{"formula": "As4 Hf1 Ni2 Pd2 Ti2", "sg": "Pm, no. 6", "case": "holes", "xc": "HSE06+SOC", "Seebeck coefficient at 600 K and a carrier concentration of 1e+18 cm⁻³ [μV K⁻¹]": -9, "Seebeck coefficient at 600 K and a carrier concentration of 1e+19 cm⁻³ [μV K⁻¹]": -8, "Seebeck coefficient at 600 K and a carrier concentration of 1e+20 cm⁻³ [μV K⁻¹]": 5, "Seebeck coefficient at 600 K and a carrier concentration of 1e+21 cm⁻³ [μV K⁻¹]": 56}
{"formula": "Na6Be8O11", "sg": "P-1", "case": "electrons", "xc": "HSE06+SOC", "Seebeck coefficient at 600 K and a carrier concentration of 1e+18 cm⁻³ [μV K⁻¹]": -513, "Seebeck coefficient at 600 K and a carrier concentration of 1e+19 cm⁻³ [μV K⁻¹]": -317, "Seebeck coefficient at 600 K and a carrier concentration of 1e+20 cm⁻³ [μV K⁻¹]": -139}
{"formula": "O4 Sb1 Sc1", "sg": "Cmmm, no. 65", "case": "electrons", "xc": "HSE06+SOC", "Seebeck coefficient at 600 K and a carrier concentration of 1e+18 cm⁻³ [μV K⁻¹]": -458, "Seebeck coefficient at 600 K and a carrier concentration of 1e+19 cm⁻³ [μV K⁻¹]": -264, "Seebeck coefficient at 600 K and a carrier concentration of 1e+20 cm⁻³ [μV K⁻¹]": -102}
{"formula": "F1 Nb1 O2", "sg": "Ima2, no. 46", "case": "holes", "xc": "HSE06+SOC", "Seebeck coefficient at 600 K and a carrier concentration of 1e+18 cm⁻³ [μV K⁻¹]": 801, "Seebeck coefficient at 600 K and a carrier concentration of 1e+19 cm⁻³ [μV K⁻¹]": 603, "Seebeck coefficient at 600 K and a carrier concentration of 1e+20 cm⁻³ [μV K⁻¹]": 405, "Seebeck coefficient at 600 K and a carrier concentration of 1e+21 cm⁻³ [μV K⁻¹]": 209}
{"formula": "hexagonal Laves phase HfAl2", "case": "electrons", "xc": "r2SCAN+SOC", "remark": "The undoped crystal's own electrons and holes change the coefficient by 10 μV/K or more up to 10²¹ per cm³ at 300 K, up to 10²¹ at 600 K and up to 10²¹ at 900 K, and the second set's often at heavier doping and lower temperature too. Those values hang on the overlap, and on giving electrons and holes the same relaxation time. HSE06 gives these bands no gap", "Seebeck coefficient at 600 K and a carrier concentration of 1e+18 cm⁻³ [μV K⁻¹]": -5, "Seebeck coefficient at 600 K and a carrier concentration of 1e+20 cm⁻³ [μV K⁻¹]": -9, "Seebeck coefficient at 600 K and a carrier concentration of 1e+21 cm⁻³ [μV K⁻¹]": -36}
{"formula": "Al1 Bi1 Ni2 Zr2", "sg": "I-42d, no. 122", "case": "holes", "xc": "r2SCAN+SOC", "remark": "The undoped crystal's own electrons and holes change the coefficient by 10 μV/K or more up to 10¹⁹ per cm³ at 600 K and up to 10²⁰ at 900 K, and the second set's often at heavier doping and lower temperature too. Those values, of which some even have their sign reversed, hang on the gap, and on giving electrons and holes the same relaxation time. HSE06 gives these bands a gap of 0.68 eV", "Seebeck coefficient at 600 K and a carrier concentration of 1e+18 cm⁻³ [μV K⁻¹]": 83, "Seebeck coefficient at 600 K and a carrier concentration of 1e+19 cm⁻³ [μV K⁻¹]": 582, "Seebeck coefficient at 600 K and a carrier concentration of 1e+20 cm⁻³ [μV K⁻¹]": 403, "Seebeck coefficient at 600 K and a carrier concentration of 1e+21 cm⁻³ [μV K⁻¹]": 209}
{"formula": "tetragonal perovskite SrSnO3", "case": "holes", "xc": "HSE06+SOC", "Seebeck coefficient at 600 K and a carrier concentration of 1e+18 cm⁻³ [μV K⁻¹]": 809, "Seebeck coefficient at 600 K and a carrier concentration of 1e+19 cm⁻³ [μV K⁻¹]": 610, "Seebeck coefficient at 600 K and a carrier concentration of 1e+20 cm⁻³ [μV K⁻¹]": 412, "Seebeck coefficient at 600 K and a carrier concentration of 1e+21 cm⁻³ [μV K⁻¹]": 216}
{"formula": "Li3 O6 Sb1 Zn2", "sg": "C2/m, no. 12", "case": "electrons", "xc": "r2SCAN+SOC", "Seebeck coefficient at 600 K and a carrier concentration of 1e+18 cm⁻³ [μV K⁻¹]": -475, "Seebeck coefficient at 600 K and a carrier concentration of 1e+19 cm⁻³ [μV K⁻¹]": -280, "Seebeck coefficient at 600 K and a carrier concentration of 1e+20 cm⁻³ [μV K⁻¹]": -112}
{"formula": "Ca1 N10 Si7", "sg": "Pc, no. 7", "case": "holes", "xc": "HSE06+SOC", "Seebeck coefficient at 600 K and a carrier concentration of 1e+18 cm⁻³ [μV K⁻¹]": 758, "Seebeck coefficient at 600 K and a carrier concentration of 1e+19 cm⁻³ [μV K⁻¹]": 560, "Seebeck coefficient at 600 K and a carrier concentration of 1e+20 cm⁻³ [μV K⁻¹]": 362, "Seebeck coefficient at 600 K and a carrier concentration of 1e+21 cm⁻³ [μV K⁻¹]": 170}